1. Mg3Zn8Ga [R3m, #160]: r²SCAN product of resistivity and electron mean free path along the least favourable axis 14.0 ×10⁻¹⁶ Ω m²
2. In4BSb5 [Cm, #8]: r²SCAN near-Fermi-level density of states (DOS, window half-width ≈ 0.4 eV) 0.057 states/eV per atom
3. BaSrCu2O4 [P4/mmm, #123]: r²SCAN+U formation energy -1.92 eV per atom
4. SiSe2 [P2_1/c, #14], substitutional bromine impurity at the selenium site, 4e Wyckoff site, (x, y, z) = (0.28, 0.03, 0.62): HSE (+1/-1) transition level above the valence band 2.03 eV, (+1/-1) transition level below the conduction band 1.06 eV
5. Ni4Sn [Imma, #74]: r²SCAN net spin moment with SOC 1.34 μB per formula unit
6. Fe3GaTe2 [P6_3/mmc, #194], double counting: fixed, bands: r2scan, kelvin: 600: r²SCAN+DMFT at 600 K with a fixed double counting, paramagnetic, with an assumed rate for phonons ρ_DMFT(600 K) 297 uOhm cm, thermopower S (DMFT, PM phase, 600 K) -14 uV/K
7. Li7TaO6 [R3, #146]: r²SCAN upper-bound estimate of the polarization reversal barrier Eb 410 meV/atom, upper limit on the depth of the polar energy well 79.0 meV/atom, upper bound on the ideal switching field 245 MV/cm, energy of the nonpolar reference structure relative to the polar phase 410 meV/atom
8. NaTl2NpCl8 [P2/m, #10]: HSE calculated minimum direct band gap 0.31 eV
9. Ba5Ta2O9(O2) [C2/c, #15]: r²SCAN 44 component of the elastic stiffness tensor in Voigt notation 35.7 GPa, 55 component of the elastic stiffness tensor in Voigt notation 39.9 GPa, 66 component of the elastic stiffness tensor in Voigt notation 36.0 GPa, 15 component of the elastic stiffness tensor in Voigt notation 15.6 GPa, 25 component of the elastic stiffness tensor in Voigt notation 6.4 GPa, 35 component of the elastic stiffness tensor in Voigt notation -0.5 GPa
10. Nb2RuAu [P4/mmm, #123]: r²SCAN C_abs/V of a small sphere in water (400–700 nm) 11 μm²/μm³, C_abs/V of a small sphere in water (700–1350 nm) 3.4 μm²/μm³
11. KCuS [Cmcm, #63]: r²SCAN+rVV10 theoretical density 3.09 g/cm³, energy relative to competing phases 36 meV/atom, cohesive energy 3.53 eV per atom
12. Pb2Pd(SeO3)2Cl2 [P21/c]: HSE electronic dielectric constant 4.08, refractive index n 2.02, birefringence 0.062, sub-bandgap reflectance 0.114, electronic polarizability αe 29.1 Å³ per formula unit
13. C16H28N2O5 [P1, #1]: r²SCAN+rVV10 average Bader volume of C 7.9 Å3, average Bader volume of H 6.2 Å3, average Bader volume of O 15.5 Å3, average Bader volume of N 11.1 Å3
14. U2Ir2Sn [P4/mbm, #127], (100) slab, Ir termination above U: r²SCAN work function φ 3.90 eV
15. Y4InZn [P4/mmm, #123]: SevenNet-0 (machine-learned potential) elastic stiffness constant C44 12.73 GPa, ν (Hill average) 0.406, longitudinal sound speed in the polycrystalline material 3.607 km/s, S-wave velocity of the polycrystalline material 1.433 km/s, θD from elastic constants 159.8 K
16. anatase TiO2 [I4_1/amd, #141], interstitial manganese: r²SCAN with HSE06 band edges (remark: further charges may be stable) PL band width W(300 K) for electron capture by the +4 state 0.70 eV